formula  symmetry  method  E_form [eV/atom]
Au3ZnTa4Zr4  I4mm  DFT-HSE06  -0.28